First-principles data

Formula & Space group & Case & Functional & Longitudinal modulus, as AMSET was given it [GPa] \\
\hline
Au3TaTe4 & P-43m & temperature: 900, bands: hse06, carriers: electrons, doping: 19 & strained cells' stresses (r2SCAN+rVV10) & 56 \\